Computed values

We ran r2SCAN on BaSrCaSeO6 in F-43m (remark: signs depend on the cell's orientation) and found that its linear electrooptic coefficient r41 (electronic only) is 0.15 pm/V.